r2SCAN+U gives Li4Cr3Nb2V3O16 in Cm, no. 8 a formation energy of -2.6 eV per atom.